- A15 Ta3Au [Pm-3n], (210) surface: r²SCAN workfunction 4.38 eV
- tetragonal Na3Mg2F7 [#139]: r2SCAN+rVV10 compression modulus 70 GPa
- AlTiN2 [P4/mmm]: r2SCAN+rVV10 elastic shear modulus 206 GPa, Young's modulus of elasticity 498 GPa; vs experiment: Ti0.5Al0.5N (alloy): Young's modulus = 450 GPa (film, approximate, sputtered coating, residual stress -1.5 GPa)
- monoclinic SrAgCdF6 [#5]: r²SCAN mean atomic volume 16.6 Å^3/atom
- cubic NaBaRhH6 [#216]: r²SCAN elastic shear modulus 15.6 GPa, Young's modulus of elasticity 40.7 GPa, Poisson's ratio 0.30, volumetric mass density 3.81 g cm⁻³, incompressibility K 34.7 GPa, universal anisotropic index 0.29
- SrGeO2 [Pmmn]: MACE-MPA-0 (machine-learned potential) (remark: doubtful: it relaxed to a cell whose proportions differ from the given one's by over 8%) wavenumber of the lowest-lying optical phonon at the Brillouin zone centre (negative if imaginary) 51.41 cm-1
- monoclinic Zn2PdCl6 [#15]: r2SCAN+rVV10 hull distance 50 meV atom⁻¹, cohesion energy 2.88 eV atom⁻¹, volumetric mass density 3.52 g cm⁻³
- tetragonal FeRh3 [#139]: r²SCAN 11 component of the elastic stiffness tensor in Voigt notation 342 GPa, 12 component of the elastic stiffness tensor in Voigt notation 206 GPa, 13 component of the elastic stiffness tensor in Voigt notation 182 GPa, 33 component of the elastic stiffness tensor in Voigt notation 373 GPa, 44 component of the elastic stiffness tensor in Voigt notation 163 GPa, 66 component of the elastic stiffness tensor in Voigt notation 164 GPa
- rhombohedral TlBiTe2 [#166]: r2SCAN+rVV10 volumetric mass density 8.00 g cm⁻³, cohesion energy 2.82 eV atom⁻¹; vs experiment: density = 8.06 g/cm³ (rhombohedral, experimental density)
- orthorhombic CdPt3O6 [#65]: HSE06 ion-clamped dielectric constant 8.06, refractive index (RI) 2.84, birefringence Δn 0.387, reflectance in the transparent region below the gap 0.229, α_e 19.7 Å³ per formula unit
- tetragonal TiVMnFe [#99]: r²SCAN local magnetic moment on Ti -0.96 μB, local magnetic moment on V -1.70 μB, local magnetic moment on Mn 2.37 μB, local magnetic moment on Fe 2.24 μB
- orthorhombic TaNi3Pd2 [#65]: r²SCAN ε_2 at 0.5 eV excluding the intraband (Drude) term 68, ε_2 at 0.75 eV excluding the intraband (Drude) term 39, ε_2 at 1 eV excluding the intraband (Drude) term 35, ε_2 at 1.25 eV excluding the intraband (Drude) term 46, ε_2 at 1.5 eV excluding the intraband (Drude) term 54, ε_2 at 2 eV excluding the intraband (Drude) term 28
- rhombohedral AlGeS [#166]: r2SCAN + SOC (remark: The undoped crystal's own electrons and holes change the coefficient by 10 μV/K or more up to 10¹⁸ per cm³ at 600 K and up to 10¹⁹ at 900 K, and the second set's often at heavier doping and lower temperature too. Those values hang on the gap, and on giving electrons and holes the same relaxation time. r2SCAN usually makes a gap too narrow. HSE06 gives these bands a gap of 0.78 eV) intrinsic Seebeck coefficient along the a axis at 300 K 375 μV K⁻¹, intrinsic Seebeck coefficient along the a axis at 600 K 128 μV K⁻¹, intrinsic Seebeck coefficient along the a axis at 900 K 62 μV K⁻¹, thermopower S (undoped, c direction, 300 K) -1114 μV K⁻¹, thermopower S (undoped, c direction, 600 K) -681 μV K⁻¹, thermopower S (undoped, c direction, 900 K) -533 μV K⁻¹
- film of rhombohedral Ba2NF(01-12) on trigonal SrMg2Bi2(0001), coincidence cell 2: r2SCAN+rVV10 interface separation energy 0.733 J m-2, shortest nearest-neighbor distance across the interface 2.00 Å, interface dipole Δ -1.86 eV
- InZrTe [P4/nmm]: MACE-MPA-0 (machine-learned potential) (remark: doubtful: it relaxed to a cell whose proportions differ from the given one's by over 8%) wavenumber of the lowest-lying optical phonon at the Brillouin zone centre (negative if imaginary) 56.06 cm-1
- monoclinic CsBe2P3O10 [#15]: r²SCAN hole mass 9° off the c-axis 26 m₀
- bixbyite In2O3 [#206], fluorine–silicon defect pair (F(i)–Si(In)): HSE06 (remark: Si_In–F_i(0) is lower with its parts further apart; Si_In–F_i can rearrange into a lower defect; F_i can rearrange into a lower defect) E_b (positive = bound) for n-type limit, E_F = E_c 0.57 eV, E_b (positive = bound) for neutral defects 2.19 eV
- tetragonal TaRu3 [#139]: r²SCAN volumetric mass density 13.75 g cm⁻³, average nearest-neighbour interatomic distance 2.735 Å, cell length a 3.868 Å, c-axis length 7.817 Å, ⟨d_NN⟩ (Ru site, 12-fold coordination) 2.744 Å
- orthorhombic LiPr4CuO8 [#65]: r²SCAN electron effective mass along [001] 2.0 m₀, electron effective mass along a 2.2 m₀
- cubic CuInC4N4 [#215]: HSE06+BSE lowest direct exciton binding energy 1.774 eV, lowest bright exciton energy 3.023 eV, RI at 589 nm (incl. excitons) 1.834
- orthorhombic ScTi2NiIr2Al3 [#38]: r²SCAN 44 component of the elastic stiffness tensor in Voigt notation 70.1 GPa, 55 component of the elastic stiffness tensor in Voigt notation 102 GPa, 66 component of the elastic stiffness tensor in Voigt notation 92.0 GPa
- Cu2GaAsSe4 [I-42m]: PET-OMat-S (machine-learned potential) (remark: doubtful: the cell is unstable against strain in DFT) compression modulus 58 GPa
- orthorhombic Ba2LaF8 [#71]: r²SCAN free-carrier plasma energy without interband screening 0.30 eV, minimum principal-axis bare plasma energy ħω_p,min 0.19 eV, position of the lowest plasmon resonance 0.84 eV, transparency bandwidth above the plasmon resonance 0.00 eV, solar absorptance α_s (opaque) 91 %, luminous transmittance of a 10 nm thick film 97 %
- tetragonal CaCuF4 [#140], T/K = 600: r²SCAN intragranular κ_lat along the a axis (grain size 100 nm) 2.2 W/mK, κ_L along b in a single 100 nm grain 2.2 W/mK, phonon thermal conductivity in the c direction inside one 100 nm grain 2.3 W/mK